With DFT-PBEsol, we obtain for CaGeSeO6 (space group P312, #149) a cell volume V (9 atoms) of 105.0 Å³.

With r2SCAN+rVV10, we obtain for Ce4Te3 (space group I-43d, #220) a conventional cell volume (28 atoms) of 860.2 Å³.

Calculations on K3CrF6 (space group Fm-3m, #225) with PBE+U yield a cell volume (40 atoms) of 706.4 Å³.

Calculations on MnZrO3 (space group Ibca, #73) with r2SCAN+U yield a unit cell volume (80 atoms) of 1006 Å³.

With MS1, we obtain for Ba2MgS2Cl2 (space group I4/mmm) a unit-cell volume (Z = 2) of 395.2 Å³ and a volume per atom of 28.23 Å³.

With DFT-r2SCAN, we obtain for Cr2CoPd9 (space group P4/mmm, #123) a cell volume of 175.1 Å³ and a number of formula units Z of 1.

With DFT-HSE06, we obtain for Ba3ZrTi2O9 (space group P-3m1, #164) a conventional cell volume (Z = 1) of 198.7 Å³ and a volume per atom of 13.25 Å³.

Calculations on Cu3Mo2O9 (space group P-1, #2) with r2SCAN+U yield a volume of the conventional unit cell (Z = 2) of 375.2 Å³ and a volume per atom of 13.40 Å³.

Calculations on CdSe (space group P3121) with PET-MAD-S 1.6 (machine-learned potential) yield a conventional cell volume of 152.8 Å³ and a number of formula units Z of 3.

Calculations on BaAl2 (space group C2/m, #12) with DFT-r2SCAN yield a volume of the conventional unit cell of 349.7 Å³ and a number of formula units Z of 4.

Calculations on MgAg2Zn3 (space group P6/mmm, #191) with mBEEF yield a unit cell volume of 103.1 Å³ and a number of formula units Z of 1.

Calculations on LuFeSi (space group I4/mmm, #139) with DFT-HSE06 (remark: doubtful: it relaxed to a cell whose proportions differ from the given one's by over 8%) yield a volume of the conventional unit cell of 214.4 Å³, a number of formula units Z of 4 and a volume per atom of 17.87 Å³.